When Co2Cu2Al in I4/mmm is calculated with r2SCAN (remark: doubtful: it relaxed to a cell whose proportions differ from the given one's by over 8%), the volume of the unit cell is 117.3 Å³, the number of formula units Z is 2 and the volume per atom is 11.73 Å³.
When BaIn2O3 in P6_322 is calculated with r2SCAN, the conventional cell volume is 244.6 Å³ and the number of formula units Z is 2.